DFT results

Li₆I₅Br (space group C2/m, no. 12) by r²SCAN + SOC => spin-splitting energy ΔE (VB) 0.00 meV, linear spin-splitting coefficient for holes 0.00 eV Å, spin splitting of the conduction band 0.00 meV, spin-splitting parameter α of the conduction band 0.00 eV Å
K₂TlNpO₅ (space group Immm, no. 71) by HSE => calculated bandgap 2.75 eV
BaPt₄In₆ (space group I4̄2m, no. 121) by r²SCAN => E_form -0.68 eV atom⁻¹
SiCl₃ (space group R3̄, no. 148), -0.8% biaxial strain in the (0001) plane by HSE06+BSE (remark: doubtful: the k-points may have missed a band edge, or a crossing of bands) => E_b^exc of the direct-exciton ground state 2.021 eV
Ca/GaN(0001̄) by r²SCAN => specific interfacial energy -0.44 J m⁻²
Fr₂NaTlCl₆ (space group Fm3̄m, no. 225), neutral Na_Tl, 40-atom cell, from the pure elements by GGA-PBEsol (remark: doubtful: the cell's symmetry or starting geometry may have kept it from a lower structure) => formation enthalpy 1.72 eV
cubic BaF₂(111) with a cubic NiMnSb(111) overlayer by r²SCAN+rVV10 with HSE06 band edges (remark: this method failed a lab check: a barrier's change between two metals on one substrate) => electron Schottky barrier 2.00 eV, hole Schottky barrier 6.84 eV
C8H8K2O8Zn (space group C2/c) by r²SCAN+rVV10 => elastic stiffness constant C46 -3.8 GPa
HfCuIn₂ (space group P4/mmm, no. 123) by r²SCAN => closest Cu–In contact distance 2.99 Å, closest Hf–In contact distance 2.99 Å
Sr3MgIrO6 (space group R-3c), at 600 K by r²SCAN => lattice heat conductivity 2.1 W/m-K, lattice thermal conductivity without isotope scattering 2.1 W/m-K, lattice thermal conductivity of a polycrystal with 100 nm grains 1.9 W/m-K, lattice thermal diffusivity α_L 0.73 mm²/s, C_V 2.91 MJ/(m³ K), C_v-weighted anharmonic phonon linewidth as % of frequency 6.8
C₁₂H₂₈N₆NiO₆ (space group P1̄, no. 2) by r²SCAN+rVV10 => V_zz at the Ni nucleus 11.2 ×10²¹ V/m², η of the EFG at Ni 0.60, Ni NQCC (absolute value) 43.7 MHz, highest ν_NQR(Ni) 23.1 MHz
ThSe₂I₂ (space group C2/m, no. 12) by r²SCAN+rVV10 => elastic stiffness constant C44 6.6 GPa, elastic stiffness constant C55 2.7 GPa, elastic stiffness constant C66 14.2 GPa, elastic stiffness constant C15 -1.1 GPa, elastic stiffness constant C25 -1.2 GPa, elastic stiffness constant C35 -1.1 GPa
SnGe₄ (space group Imma, no. 74), -1.2% biaxial strain in the (100) plane by GGA-PBEsol => lowest zone-centre optic mode frequency (negative when imaginary) 45.80 cm-1
Ba₂Y(CO₃)₂F₃ (space group Pbcn, no. 60), S_F, site 8d at 0.09 0.15 0.58 by r²SCAN with HSE06 band edges (remark: further charges may be stable) => zero-phonon transition energy for electron capture by the q = 0 defect 4.63 eV, Franck–Condon relaxation energy on electron trapping by the 0 charge state 1.03 eV, average phonon energy ⟨ħω⟩ for electron trapping at a defect of charge 0 53 meV, HR factor S, lower limit (e⁻ capture, charge state 0) 19.3, classical nonradiative multiphonon (NMP) barrier for electron capture in charge state 0 3.14 eV, peak emission energy E_em for electron capture at charge 0 (if radiative) 3.60 eV
CsKTlBi (space group F-43m) by r²SCAN+rVV10 => calculated bandgap 0.10 eV
ZnGa2TeO6 (space group C2/c) by r²SCAN => conduction-band effective mass at 4° from the c axis 0.54 m_e, m_e* along b 0.58 m_e, electron eff. mass (4° off the (100) normal) 4.3 m_e
CdPtF₆ (space group R3̄, no. 148) by r²SCAN => E_form -1.92 eV atom⁻¹
YSc₃P₄ (space group Cmmm, no. 65) by r²SCAN => interband part of Im ε(ω) at a photon energy of 0.5 eV 1.9, interband part of Im ε(ω) at a photon energy of 0.75 eV 0.41, interband part of Im ε(ω) at a photon energy of 1 eV 4.8, interband part of Im ε(ω) at a photon energy of 1.25 eV 16, interband part of Im ε(ω) at a photon energy of 1.5 eV 15, interband part of Im ε(ω) at a photon energy of 2 eV 13
PoSe₂ (space group C2/m, no. 12) by r²SCAN+rVV10 => κ_L along a at 300 K (BTE, r2SCAN) 1.06 W/m-K, BTE-calculated b-direction phonon thermal conductivity κ_ph at 300 K in r2SCAN 3.65 W/m-K, κ_L,c(300 K) from DFT (r2SCAN) + phonon BTE 3.48 W/m-K, phonon mean free path at 50% cumulative lattice thermal conductivity at 300 K (BTE, r2SCAN) 16.4 nm, r2SCAN-BTE orientationally averaged lattice thermal conductivity at 300 K in the isotopically pure limit 2.75 W/m-K, r2SCAN BTE 4ph share of heat-carrying phonon scattering at T = 300 K 10.4 %
TiRh₂Pt (space group P4/mmm, no. 123) by r²SCAN => Ti 3d partial density of states at the Fermi level per eV per Ti atom 0.30, Rh 4d partial density of states at the Fermi level per eV per Rh atom 0.58, Pt 5d partial density of states at the Fermi level per eV per Pt atom 0.34
SrCaRhSi (space group R3m) by r²SCAN+rVV10 => mean atomic volume 29.2 Å^3/atom
Pa-3 CuS2(110) on R3m MoS2(0001) by r²SCAN+rVV10 => minimum distance across the interface d_min 2.91 Å, interface dipole (ID) 0.03 eV
TaNi₆Ga (space group P6̄m2, no. 187) by r²SCAN+rVV10 => E_form -0.27 eV atom⁻¹
C18H6F6N2O4 (space group P21/c), H vacancy, site 4e at 0.23 0.73 0.07, in equilibrium with the phases into which the crystal would decompose by r²SCAN+rVV10 with HSE06 band edges (remark: further charges may be stable) => ΔE_f(q = 0) with the Fermi energy at the VBM 1.67 eV, ΔE_f(q = -1) with the Fermi energy at the VBM 4.99 eV